Computed values

According to HSE06+D3, TlCl2Br (Cm) has a softest optical mode frequency at q = 0 (negative if unstable) of 35.97 cm^-1. At the vdW-DF2 level, Sr<sub>2</sub>SeI<sub>2</sub> (P-3m1, #164) (in the Sr<sub>2</sub>TeI<sub>2</sub> lattice) shows a softest optical mode frequency at q = 0 (negative if unstable) of 37.85 cm^-1. According to EAM (force field), Pd<sub>2</sub>Pt (Cmcm, #63) (-4.5% [001] uniaxial strain) has a softest optical mode frequency at q = 0 (negative if unstable) of 86.33 cm^-1. At the r2SCAN+D3(BJ) level, C<sub>17</sub>H<sub>13</sub>F<sub>3</sub>O<sub>5</sub>S (P-1, #2) (under 1 GPa) shows a softest optical mode frequency at q = 0 (negative if unstable) of 31.65 cm^-1. According to MACE-MPA-0 (machine-learned potential), InZn<sub>3</sub>LaEu (P3m1, #156) has a softest optical mode frequency at q = 0 (negative if unstable) of 36.89 cm^-1. According to r²SCAN, NiTa2O6 (C2/m) has a softest optical mode frequency at q = 0 (negative if unstable) of -108.8 cm^-1. According to PBEsol, Ru<sub>2</sub>SrGeAs (I4mm, #107) has a softest optical mode frequency at q = 0 (negative if unstable) of 120.9 cm^-1. According to LDA, Sb<sub>3</sub>Se<sub>2</sub> (R-3m, #166) (biaxial ε<sub>∥</sub> = -1.2%, (0001) plane) has a softest optical mode frequency at q = 0 (negative if unstable) of 47.13 cm^-1. At the r²SCAN level, C40 VSi2 (P6222) (+1.5% shear strain between [11-20] and [1-100]) shows a softest optical mode frequency at q = 0 (negative if unstable) of 158.3 cm^-1. At the EAM (force field) level, AlAgZr<sub>2</sub> (P4/mmm, #123) (+1.5% strain along [110], no Poisson relaxation) shows a softest optical mode frequency at q = 0 (negative if unstable) of 77.85 cm^-1. According to PBEsol, NiCoZrSi<sub>2</sub> (I-4m2, #119) (+1% [001] uniaxial strain) has a softest optical mode frequency at q = 0 (negative if unstable) of 174.7 cm^-1. At the PBEsol level, NaCsPH (P3m1, #156) (under 3 GPa) shows a softest optical mode frequency at q = 0 (negative if unstable) of 118.5 cm^-1, an orientationally averaged electronic relative permittivity ε<sub>r</sub>,∞ of 5.225, a n<sub>avg</sub> (long-wavelength limit, mean over directions) of 2.286 and a Δn (n<sub>e</sub> − n<sub>o</sub>) of -0.021.